{"formula": "orthorhombic GeS2", "sg": "Fdd2", "case": "Al replacing Ge, 8a site, fractional coordinates 0, 0, 0, growth limit where the defect forms most readily", "xc": "r2SCAN+rVV10 with HSE06 band edges", "formation energy with Fermi level in mid gap [eV]": 0.39}
{"formula": "BaGe2O5", "sg": "Cmce", "case": "missing Ba atom, at the chemical potential limit most favorable to the defect", "xc": "r2SCAN with HSE06 band edges", "formation energy with Fermi level in mid gap [eV]": 2.14}